Within PBE, cubic diamond (C) is found to have a cell volume V (8 atoms) of 45.58 Å³.
CmCdO2 (space group P4/mmm) was studied in r2SCAN, where its cell volume V (4 atoms) equals 60.91 Å³.
Within PBE, BaSrCr2Se4 (space group Pmmn) is found to have a cell volume V of 439.2 Å³ and a number of atoms in the cell of 16.
Cu2ZnHfSe4 (space group I-4) was studied in PBEsol, where its cell volume V (Z = 2) equals 358.6 Å³ and its volume per atom equals 22.41 Å³.
RuAl2 (space group Fddd) was studied in r²SCAN+rVV10, where its cell volume V equals 328.1 Å³ and its number of atoms in the cell equals 24.
K2MnSe2 (space group Ibam) was studied in r²SCAN+rVV10, where its cell volume V equals 586.8 Å³ and its number of formula units Z equals 4.
Within r²SCAN+rVV10, Ca3La3Pt4 (space group R-3) is found to have a cell volume V (hexagonal axes) of 2362 Å³ and a number of atoms in the cell of 90.
TeO2 (space group Pnma) was studied in r2SCAN, where its cell volume V equals 179.2 Å³, its number of atoms in the cell equals 12 and its volume per atom equals 14.93 Å³.
Within HSE06, Cd4TeSeS2 (space group I-42m) is found to have a cell volume V of 457.4 Å³, a number of formula units Z of 2 and a volume per atom of 28.59 Å³.
Within PBEsol, zincblende SnGe is found to have a cell volume V of 230.4 Å³ and a number of formula units Z of 4.
Within r2SCAN, KLaNiN2 (space group C2/m) is found to have a cell volume V of 2376 Å³ and a number of formula units Z of 24.
Within PBEsol, BaSrIr2Rh4In8 (space group P2/m) is found to have a cell volume V (16 atoms) of 344.5 Å³.